First-principles data

1. monoclinic ScSe3 (space group P21/m, monoclinic): optB86b-vdW total spin moment 0.00 μB/formula unit
2. orthorhombic B8MgNiO14 (space group Amm2, orthorhombic): r2SCAN+U total spin moment 0.00 μB/formula unit
3. Ruddlesden–Popper Sr3V2O7 (space group I4/mmm): MS-B86bl (remark: other calculations of this phase find no net moment) total spin moment 2.00 μB/formula unit
4. trigonal Ir2O6Sr (space group P-31m, trigonal): TASK (remark: other calculations of this phase find no net moment) total spin moment 2.08 μB/formula unit
5. orthorhombic CoCu3Mg4 (space group Pmm2, orthorhombic): r2SCAN total spin moment 1.63 μB/formula unit
6. tetragonal IrO4Rb4 (space group I4/m, tetragonal): r2SCAN+D3(BJ)-ATM (remark: not the ground state) total spin moment 3.00 μB/formula unit
7. Ag2ZnP2O7 (space group P42/mnm): r2SCAN total spin moment 0.00 μB/formula unit
8. CsCuIrBr6 (space group C2): r2SCAN+rVV10 total spin moment 1.00 μB/formula unit
9. hexagonal CrPb2 (space group P6222, hexagonal): LDA (remark: not the ground state) total spin moment 4.21 μB/formula unit
10. orthorhombic B6GdScTa2 (space group Amm2, orthorhombic): r2SCAN total spin moment 0.00 μB/formula unit
11. rhombohedral Al4C5Hf2 (space group R-3m, rhombohedral): r2SCAN+D4 total spin moment 0.00 μB/formula unit
12. cubic RuSnTiV (space group F-43m, cubic): HSE06 total spin moment 3.0 μB/formula unit
13. tetragonal GeTeTh (space group I4/mmm, tetragonal): r2SCAN+D4 total spin moment 0.00 μB/formula unit
14. K2Be3Mn2F12 (space group P213): r2SCAN+U total spin moment 0.00 μB/formula unit
15. CdTiH3F3 (space group Pmmm): rev-vdW-DF2 total spin moment 0.40 μB/formula unit
16. tetragonal CuSb2Sm (space group P4/nmm, tetragonal): PBEsol (remark: other calculations of this phase find no net moment) total spin moment 5.55 μB/formula unit
17. rhombohedral In7KS14Tl6 (space group R-3, rhombohedral): r2SCAN total spin moment 0.00 μB/formula unit
18. sulvanite Cu3S4V (space group P-43m, cubic): r2SCAN total spin moment 0.00 μB/formula unit
19. cubic O6Sr2TiZr (space group Fm-3m, cubic): r2SCANh total spin moment 0.00 μB/formula unit
20. La2AcMnPO3Se (space group P4/nmm): HSE06 total spin moment 0.00 μB/formula unit
21. Y2Si3O3N4 (space group P-421m): r2SCAN total spin moment 0.00 μB/formula unit
22. Ce3Al (space group P63/mmc): r2SCAN (remark: the magnetic order is undecided) total spin moment 0.00 μB/formula unit
23. triclinic AgInMnSe3 (space group P1, triclinic): r2SCAN total spin moment 0.00 μB/formula unit
24. triclinic CdLi3O5Ta (space group P-1, triclinic): r2SCAN+rVV10 total spin moment 0.00 μB/formula unit